Computed values

Within HSE06, Sn<sub>2</sub>Cu<sub>2</sub>Ag (P-6m2) is found to have a cell volume V (Z = 1) of 98.91 Å³.
Al3PAs2 (I-4m2) was studied in PBE, where its cell volume V (12 atoms) equals 270.9 Å³.
CdPb<sub>3</sub>SSe<sub>3</sub> (R3m) was studied in PET-OMAD-S (machine-learned potential), where its cell volume V (hexagonal axes, 24 atoms) equals 626.7 Å³.
Within r2SCAN+rVV10, RhLa<sub>3</sub>Sb (Pnma) is found to have a cell volume V of 601.6 Å³ and a number of formula units Z of 4.
Within HSE06, AlV<sub>2</sub>Ti<sub>3</sub> (Cmmm) (remark: doubtful: it relaxed to a cell whose proportions differ from the given one's by over 8%) is found to have a cell volume V (Z = 2) of 185.4 Å³ and a volume per atom of 15.45 Å³.
Within SG4, Sn<sub>2</sub>Mg<sub>2</sub>P<sub>3</sub>Sb (C2) is found to have a cell volume V of 426.0 Å³ and a number of formula units Z of 2.
Within r2SCAN, CuLiNa<sub>2</sub>F<sub>6</sub> (P2<sub>1</sub>/c) is found to have a cell volume V of 214.4 Å³, a number of atoms in the cell of 20 and a volume per atom of 10.72 Å³.
Within AM05, PbSnSeTe (P4/mmm) is found to have a cell volume V (4 atoms) of 121.1 Å³.
Within PBE, HfZr2N3 (I4/mmm) is found to have a cell volume V of 143.9 Å³ and a number of atoms in the cell of 12.
MoGeO<sub>2</sub> (P3m1) was studied in r2SCAN+rVV10, where its cell volume V (4 atoms) equals 48.20 Å³.
Within GFN1-xTB (tight binding), Ag<sub>8</sub>Ta (I4/mmm) is found to have a cell volume V of 332.1 Å³ and a number of formula units Z of 2.
Al<sub>3</sub>CuTi<sub>2</sub> (P6<sub>3</sub>/mmc) was studied in PBEsol, where its cell volume V (Z = 2) equals 178.3 Å³ and its volume per atom equals 14.86 Å³.
antifluorite sodium selenide was studied in PET-MAD-S 1.6+D3(BJ) (machine-learned potential), where its cell volume V (12 atoms) equals 301.6 Å³.
Zn<sub>4</sub>W<sub>2</sub>Ti<sub>5</sub>Zr (I4/mmm) was studied in r2SCAN, where its cell volume V (24 atoms) equals 387.4 Å³ and its volume per atom equals 16.14 Å³.
B19′ TiNi was studied in PBEsol, where its cell volume V equals 52.96 Å³ and its number of formula units Z equals 2.
titanium monosilicide (Cmmm) was studied in PET-OMat-S (machine-learned potential), where its cell volume V (Z = 2) equals 58.46 Å³.
Within r2SCAN, YGdN<sub>2</sub> (R-3m) is found to have a cell volume V (hexagonal axes, Z = 3) of 180.4 Å³ and a volume per atom of 15.03 Å³.
CoPt2Ni (P-1) was studied in r2SCAN, where its cell volume V equals 53.87 Å³ and its number of formula units Z equals 1.
Within PET-MAD-S 1.6+D3(BJ) (machine-learned potential), Ga3Al4P7 (R3m) is found to have a cell volume V (hexagonal axes, 42 atoms) of 844.4 Å³.
Within r2SCAN, Pd<sub>2</sub>TiZr (P2<sub>1</sub>/m) is found to have a cell volume V (8 atoms) of 136.2 Å³ and a volume per atom of 17.02 Å³.
Within PBEsol+D3, rock salt rubidium bromide is found to have a cell volume V (8 atoms) of 322.0 Å³.
calcium lanthanum sulfide (I-42d) was studied in r2SCAN+rVV10, where its cell volume V equals 650.4 Å³ and its number of atoms in the cell equals 28.
VRe3Ru2 (P-62m) was studied in r2SCAN, where its cell volume V equals 84.72 Å³ and its number of atoms in the cell equals 6.
Within rigid-ion Morse (force field), Sn<sub>3</sub>GeO<sub>8</sub> (P-4m2) is found to have a cell volume V of 149.9 Å³ and a number of formula units Z of 1.
Ni<sub>2</sub>WTi (P4/mmm) was studied in SevenNet-l3i5 (machine-learned potential), where its cell volume V equals 53.61 Å³, its number of formula units Z equals 1 and its volume per atom equals 13.40 Å³.
Within r2SCAN, PbZrSr<sub>2</sub>O<sub>6</sub> (P2<sub>1</sub>/c) is found to have a cell volume V of 285.1 Å³, a number of formula units Z of 2 and a volume per atom of 14.26 Å³.
Within r2SCAN, parkerite-type Bi<sub>2</sub>Ni<sub>3</sub>Se<sub>2</sub> is found to have a cell volume V (Z = 4) of 546.0 Å³.
tetragonal zirconia was studied in PBE, where its cell volume V equals 68.67 Å³, its number of atoms in the cell equals 6 and its volume per atom equals 11.44 Å³.
antimony oxysulfide (C2) was studied in r2SCAN+rVV10, where its cell volume V (10 atoms) equals 222.8 Å³.
Within HSE06, SrSnP<sub>2</sub>O<sub>8</sub> (C2/c) is found to have a cell volume V of 648.5 Å³ and a number of atoms in the cell of 48.
Within r2SCAN, Co<sub>2</sub>MoGe<sub>3</sub> (Pmc2<sub>1</sub>) is found to have a cell volume V (Z = 2) of 170.3 Å³ and a volume per atom of 14.19 Å³.
Within MACE-MPA-0 (machine-learned potential), AlPt<sub>2</sub>Mg (P4/mmm) is found to have a cell volume V (Z = 1) of 60.82 Å³.